- FeRu₃ [P6₃/mmc, no. 194]: DFT-r2SCAN volume of the unit cell (Z = 2) 104.8 Å³
- cadmium metatitanate [R3c, no. 161]: DFT-HSE06 volume of the unit cell (hexagonal axes) 338.7 Å³, number of formula units Z 6
- metacinnabar (mercury(II) sulfide): DFT-r2SCAN volume of the unit cell (Z = 4) 209.4 Å³, volume per atom 26.17 Å³
- FePd₂ [Pnma, no. 62]: EAM (force field) volume of the unit cell 165.3 Å³, number of formula units Z 4
- Nb₄B₂TiSe [P-6m2, no. 187]: DFT-r2SCAN volume of the unit cell 122.3 Å³, number of atoms in the cell 8
- rubidium niobate [R3m, no. 160]: MN15 volume of the unit cell (hexagonal axes, Z = 3) 200.2 Å³
- HgTe₄ [P3₁21, no. 152]: r²SCAN+rVV10 volume of the unit cell (Z = 3) 489.9 Å³
- ScCd₂ [I4₁/amd, no. 141]: PET-OMat-S (machine-learned potential) volume of the unit cell (Z = 8) 528.2 Å³
- BaCaAs [I4/mmm, no. 139]: r²SCAN+rVV10 volume of the unit cell 384.6 Å³, number of formula units Z 4
- Ti₆BSb₂ [P-62m, no. 189]: r²SCAN+rVV10 volume of the unit cell (9 atoms) 148.7 Å³
- AlGeP [Cm, no. 8]: DFT-HSE06 volume of the unit cell (12 atoms) 256.9 Å³, volume per atom 21.41 Å³
- PdNiSi [Amm2, no. 38]: DFT-PBEsol volume of the unit cell 225.3 Å³, number of atoms in the cell 18
- Fe₄Ni₅Ge₃ [P4/mmm, no. 123]: DFT-r2SCAN volume of the unit cell (Z = 1) 139.9 Å³
- LaI [P63/mmc]: DFT (LDA) volume of the unit cell 122.3 Å³, number of formula units Z 2, volume per atom 30.56 Å³
- Zn₂SbI [P3m1, no. 156]: DFT (LDA) volume of the unit cell (4 atoms) 118.4 Å³
- Sr₃Zn [P4/mmm, no. 123]: DFT-r2SCAN volume of the unit cell (Z = 1) 167.6 Å³, volume per atom 41.89 Å³
- IrPdCoNiSi₂ [Pmm2, no. 25]: DFT-PBEsol volume of the unit cell 73.28 Å³, number of formula units Z 1
- Cd4SeTe3 [P4/mmm]: DFT-PBE volume of the unit cell 222.5 Å³, number of formula units Z 1, volume per atom 27.81 Å³
- MgTiPt₂ [Fm-3m, no. 225]: DFT-r2SCAN volume of the unit cell 250.1 Å³, number of formula units Z 4
- SnGe3O4 [Cmmm]: MACE-MPA-0 (machine-learned potential) volume of the unit cell 232.6 Å³, number of formula units Z 2
- Ca₃SiO [Pnma, no. 62]: DFT-r2SCAN volume of the unit cell (20 atoms) 418.5 Å³
- Ti2CrSi2 [P4/mbm]: DFT-r2SCAN volume of the unit cell (Z = 2) 140.1 Å³
- ordered PdTe₀.₂₅Se₁.₇₅ [R3, no. 146]: DFT-r2SCAN volume of the unit cell (hexagonal axes, 36 atoms) 750.4 Å³, volume per atom 20.84 Å³
- ZrTaS₃Te [P3m1, no. 156]: DFT (LDA) volume of the unit cell (6 atoms) 123.0 Å³, volume per atom 20.49 Å³
- ZrTa₂C₃ [C2/m, no. 12]: PET-MAD-S 1.6 (machine-learned potential) volume of the unit cell (Z = 2) 140.6 Å³, volume per atom 11.72 Å³
- CuAuZnGeTe₄ [I-4, no. 82]: DFT-r2SCAN volume of the unit cell (Z = 2) 457.0 Å³
- alumotantite (aluminum orthotantalate): DFT-HSE06 volume of the unit cell 239.3 Å³, number of atoms in the cell 24, volume per atom 9.970 Å³
- ZnFeInO4 [Imma]: r²SCAN+U+rVV10 volume of the unit cell (Z = 4) 325.9 Å³
- ScI₃Cl₂ [C2/m, no. 12]: r²SCAN+rVV10 volume of the unit cell (Z = 4) 925.0 Å³, volume per atom 38.54 Å³
- MnFeCoRh [F-43m, no. 216]: DFT-PBE volume of the unit cell 206.4 Å³, number of formula units Z 4
- Sb [P63/mmc]: MACE-MPA-0 (machine-learned potential) volume of the unit cell 54.39 Å³, number of atoms in the cell 2
- TlLu(CO₃)₂ [C2/c, no. 15]: DFT-r2SCAN volume of the unit cell 560.8 Å³, number of atoms in the cell 40